Computed values

We ran r2SCAN+rVV10 on MnTaS4 (Pmn21) and found that its modulus of rigidity is 25.4 GPa, its Young's modulus (Y) is 63.0 GPa, its Poisson's ratio is 0.24, its mass per unit volume is 5.26 g/cm³, its bulk modulus B is 33.4 GPa and its universal elastic anisotropy (AU) is 6.3.
When NiSiSe (Pca2₁, No. 29) is calculated with r2SCAN, the me* is 0.81 m₀.
We ran r2SCAN on Zr₄GeC₂ (Cmcm, No. 63) and found that its real part ε1 of the complex permittivity for 633 nm light is 8.0 and its optical dielectric constant (imaginary part, 633 nm) is 14.
We ran r2SCAN on the Zr-V-Mo-Ga compound Zr₂VMoGa₂ (P4̄m2, No. 115) (remark: without LO-TO splitting) and found that its highest optical phonon frequency at Γ is 268 1/cm.
We ran r2SCAN on Ga₃P₂As (P3m1, No. 156) and found that its cell volume per atom is 21.0 Å^3/atom.
When Pt2Cu3Al5 (P4/mmm) is calculated with MS2, the DOS near EF (about ±0.2 eV) is 0.267 states/eV per atom.
When the lanthanum platinum arsenide LaPt₂As₂ (P4/nmm, No. 129) is calculated with r2SCAN, the avg. Bader charge (La) is 1.68 e, the avg. Bader charge (Pt) is -0.76 e and the avg. Bader charge (As) is -0.08 e.
We ran r2SCAN on Na2Ti3O7 (P21/m) and found that its high-frequency dielectric constant ε∞ is 4.18, its ionic permittivity is 21.6, its real part of the refractive index is 2.04, its linear birefringence is 0.265, its optical reflectivity at photon energies below Eg is 0.118 and its electronic dipole polarizability is 17.8 Å³ per formula unit.
We ran r2SCAN+rVV10 on Fm-3m NbN(100) on Cmcm TiSi2(010) and found that its work of separation per unit area is 2.83 J m-2, its d_min (film–substrate) is 1.84 angstrom and its contact potential difference V_CPD is -0.948 eV.
We ran r2SCAN on crystalline AgTa on amorphous Al2O3 with 7 O/nm² between them (remark: a learned potential made the glass) and found that its work function Φ of the detached electrode is 4.920 eV and its W_sep (unrelaxed) is 2.639 J m-2.
We ran r2SCAN on the sodium yttrium ruthenium hydride NaYRuH₆ (F4̄3m, No. 216) (T = 600 K) and found that its third- to second-order force ratio F3/F2 in percent at classical thermal displacements is 26.
When a neutral Mg vacancy in Mg2Rh5NiB2 (P4/mbm) (40-atom cell) is calculated with PBEsol+DMFT, the largest persistent d-electron local moment in the paramagnet is 0.650 μ_B and the highest instantaneous on-site magnetic moment of the d electrons is 1.191 μ_B.
When the Sr-Y-Cd compound SrYCd₄ (I4̄m2, No. 119) is calculated with r2SCAN, the computed band gap Eg is 0.00 eV.
When Hᵢ in ordered Hg₀.₅Cd₀.₅O (R3̄m, No. 166) (at the chemical potentials of the host's decomposition phases) is calculated with r2SCAN with HSE06 band edges, the formation energy (charge +1, Fermi level at VBM) is -0.53 eV and the formation energy (charge 0, Fermi level at VBM) is 1.32 eV.
We ran r2SCAN on ScCuAg (P4/nmm) and found that its EFG Vzz (Sc) is 0.83 ×10²¹ V/m², its asymmetry parameter η of the Sc EFG tensor is 0.00, its Sc quadrupolar coupling constant CQ (absolute value) is 4.42 MHz, its maximum scandium nuclear quadrupole resonance (NQR) frequency is 0.948 MHz, its EFG Vzz (Cu) is -0.69 ×10²¹ V/m² and its asymmetry parameter η of the Cu EFG tensor is 0.00.
We ran r2SCAN on the zirconium cobalt nickel arsenide Zr₄CoNiAs₂ (Pm, No. 6) and found that its d(log moment)/d(log volume) is 3.20 and its bulk modulus B is 144 GPa.